Calculations on Ti3FeN (Cmcm) with DFT-PBEsol yield a volume of the unit cell (Z = 4) of 245.3 Å³ and a volume per atom of 12.27 Å³.
Calculations on CuInOTe (P4/nmm) with DFT-r2SCAN yield a volume of the unit cell of 147.0 Å³ and a number of formula units Z of 2.